| crystal | symmetry | functional | binding energy per atom relative to free atoms (SOC included) [eV per atom] |
|---|---|---|---|
| monoclinic RbLiOs2O8 | C2/m | r2SCAN | 4.74 |